At the r²SCAN level, Sr2PdAmO6 (space group P21/c) shows a unit-cell volume of 275.8 Å³ and a number of formula units Z of 2.

At the optB88-vdW level, cubic Cs2LiSbCl6 (space group #225) shows a unit-cell volume of 1162 Å³ and a number of atoms in the cell of 40.

At the PBEsol level, Cs2HfF6 (space group P-3m1) shows a unit-cell volume of 174.1 Å³ and a number of formula units Z of 1.

At the MACE-MPA-0 (machine-learned potential) level, orthorhombic NiIn5 intermetallic (space group #51) shows a unit-cell volume (12 atoms) of 277.6 Å³.

According to PBEsol, rhombohedral Ta2W5 intermetallic (space group #166) has a unit-cell volume (hexagonal axes, Z = 3) of 339.0 Å³.

At the PBE+D3(BJ) level, orthorhombic Hg6SeSTe4 (space group #21) shows a unit-cell volume (24 atoms) of 783.4 Å³.

At the r²SCAN level, hexagonal rhodium lead arsenide (Rh6PbAs4) (space group #187) shows a unit-cell volume of 173.2 Å³ and a number of atoms in the cell of 11.

According to HSE06, tetragonal sodium gold oxide (Na3AuO2) (space group #136) has a unit-cell volume (24 atoms) of 431.1 Å³.